monoclinic Ge₂MgO₆Zn in C2/c; r2SCAN; strongest infrared line wavenumber 745 cm-1; integrated IR intensity (strongest peak) 1017 km/mol; sum of IR intensities 5783 km/mol; maximum polar LO phonon wavenumber 879 cm-1
rhombohedral BaF₆Mn in R3̄m; r2SCAN+U; opposite-spin valence band edge below the VBM 0.08 eV; opposite-spin CBM relative to the overall CBM 0.69 eV
CuSbS₂(100) on top of Ag₂BaSnSe₄(001); r2SCAN+rVV10 with HSE06 band edges; VBM of CuSbS₂ relative to Ag₂BaSnSe₄ -0.46 eV; CBM of CuSbS₂ relative to Ag₂BaSnSe₄ 0.31 eV
trigonal Al₄NiRh in P3m1; PET-OMat-S (machine-learned potential); modulus of rigidity (Hill average) 56.77 GPa; Hill Young's modulus EH 146.7 GPa; elastic constant C11 182.5 GPa; elastic constant C12 78.05 GPa; elastic constant C13 74.63 GPa; elastic constant C33 245.0 GPa